Calculated properties

crystal & space group & method & result \\
\hline
N₄IBr₃Cl₄ & P1̄, #2 & rVV10 & volume of the conventional unit cell 331.5 Å³; number of formula units Z 1 \\
tetragonal TlSe & - & MS2 & volume of the conventional unit cell 453.3 Å³; number of atoms in the cell 16 \\
Lu₂NbVO₈ & I4̄m2, #119 & r2SCAN meta-GGA & volume of the conventional unit cell (Z = 2) 323.2 Å³ \\
MoB₃ & C2/m, #12 & HSE06 hybrid DFT & volume of the conventional unit cell 134.2 Å³; number of atoms in the cell 16 \\
Ac₃Bi₂Sb & P4/nmm, #129 & r2SCAN meta-GGA & volume of the conventional unit cell (Z = 2) 486.4 Å³; volume per atom 40.53 Å³ \\
Ba2Pd12Sn7 & P-3 & r2SCAN meta-GGA & volume of the conventional unit cell (21 atoms) 429.9 Å³ \\
BaLaPd₂P₂ & P3̄m1, #164 & r2SCAN meta-GGA & volume of the conventional unit cell 136.6 Å³; number of formula units Z 1; volume per atom 22.77 Å³ \\
TaRe & P4/nmm, #129 & PET-OMAD-S (machine-learned potential) & volume of the conventional unit cell (Z = 2) 63.97 Å³; volume per atom 15.99 Å³ \\
Cu₂MnSnSe₄ & Fmm2, #42 & CHGNet 0.3.0 (machine-learned potential) & volume of the conventional unit cell 773.0 Å³; number of atoms in the cell 32 \\
Pd₃Au₂Sn & P2/m, #10 & DFT (PBEsol) & volume of the conventional unit cell 97.12 Å³; number of formula units Z 1 \\
Ga₄Sb₃N & P4̄3m, #215 & SevenNet-l3i5 (machine-learned potential) & volume of the conventional unit cell (Z = 1) 188.3 Å³ \\
MgGa & R3̄m, #166 & DFT (PBEsol) & volume of the conventional unit cell (hexagonal axes, Z = 3) 113.8 Å³ \\